{"compound": "Cs4RbNaSb2", "space_group": "P-6m2", "method": "r²SCAN+rVV10", "energy above hull [meV/atom]": 29, "cohesive energy [eV/atom]": 1.88, "density [g/cm³]": 3.81, "formation energy with spin-orbit coupling [eV/atom]": -0.546}
{"compound": "CsSrAsO3", "space_group": "P213, #198", "method": "r2SCAN meta-GGA", "electronic permittivity by r2SCAN": 2.89}
{"compound": "silver scandium telluride (AgSc5Te8)", "space_group": "F-43m, #216", "method": "r²SCAN+rVV10", "field gradient Vzz (Ag) [×10²¹ V/m²]": 0.00}
{"compound": "nickel stannate (NiSnO3)", "space_group": "R-3, #148", "system": "calculated at 600 K", "method": "r²SCAN+U", "lattice thermal conductivity (a) [W/(m K)]": 6.2, "lattice thermal conductivity (b) [W/(m K)]": 6.2, "lattice thermal conductivity (c) [W/(m K)]": 6.5}
{"compound": "V12RhGa3 intermetallic", "space_group": "Pmmm, #47", "method": "r2SCAN meta-GGA", "electrons per atom (filled shells, Ga 4p)": 2.7, "band centre from the Fermi level (filled shells, Ga 4p) [eV]": -2.95}
{"compound": "C4H10CaN2O5", "space_group": "P-1", "method": "r²SCAN+rVV10", "nearest neighbours (O–H) [Å]": 0.98, "nearest neighbours (N–H) [Å]": 1.01, "nearest neighbours (C–H) [Å]": 1.09, "nearest neighbours (C–O) [Å]": 1.26, "nearest neighbours (Ca–O) [Å]": 2.37}
{"compound": "manganese rhodium silicide (MnRhSi)", "space_group": "Ima2, #46", "method": "r2SCAN meta-GGA", "resistivity times mean free path along worst axis [×10⁻¹⁶ Ω m²]": 61.2, "spin polarisation of current [%]": 10}
{"compound": "lanthanum palladium zinc arsenide (La2Pd4ZnAs3)", "space_group": "P-4m2, #115", "method": "r2SCAN meta-GGA", "volume [Å³/atom]": 19}
{"compound": "Ba6IrPd2", "space_group": "Pnnm", "method": "r2SCAN meta-GGA", "volume [Å³/atom]": 44}
{"compound": "Mg3PdAu2Ga3 intermetallic", "space_group": "P-62m, #189", "method": "r2SCAN meta-GGA", "shear modulus [GPa]": 34.5, "Young's modulus [GPa]": 91.8, "Poisson ratio": 0.33, "density [g/cm³]": 8.43, "hydrostatic bulk modulus [GPa]": 83.9, "universal anisotropy index": 0.95}
{"compound": "yttrium zinc sulfide (Y2ZnS4)", "space_group": "Pnma, #62", "system": "calculated at 600 K", "method": "r2SCAN meta-GGA", "cubic forces at classical thermal displacements percent of harmonic": 28, "four phonon percent of heat carrying phonons scattering": 13, "tunnelling percent of conductivity": 14}
{"compound": "Co3Pd5 intermetallic", "space_group": "P4/mmm, #123", "system": "(001) biaxial strain, ε = -1.5%", "method": "DFT (PBEsol)", "volume [Å³/atom]": 13}
{"compound": "CdTiTeO6", "space_group": "P312, #149", "method": "HSE06 hybrid DFT", "computed band gap [eV]": 3.9}
{"compound": "CaAu2GeS4", "space_group": "I222", "method": "r2SCAN meta-GGA", "hole mass (harmonic mean over directions) [m_e]": 0.595}
{"compound": "Fe3PtNi12 intermetallic", "space_group": "P4/mmm, #123", "method": "EAM (force field)", "bulk modulus [GPa]": 172}
{"compound": "In3AsS3", "space_group": "P21/m, #11", "method": "HISS+SOC", "volume [Å³/atom]": 23}